| Crystal | Method | Cell volume V [Å³] | Number of atoms in the cell |
|---|---|---|---|
| double perovskite Ca<sub>2</sub>FeSbO<sub>6</sub> | r2SCAN+U | 233.6 | 20 |